Simulation summary

Lu₂CuO₄ (space group #139) | r²SCAN | net magnetic moment: 0.00 μB/formula unit
MnFeF6 (space group P-3) | r2SCAN+U | net magnetic moment: 2.33 μB/formula unit
LuSc₁₅W₁₆N₄₈ (space group #146) | r2SCANh | net magnetic moment: 0.00 μB/formula unit
Ba₂HgWO₆ (space group #225) | r2SCANh | net magnetic moment: 0.00 μB/formula unit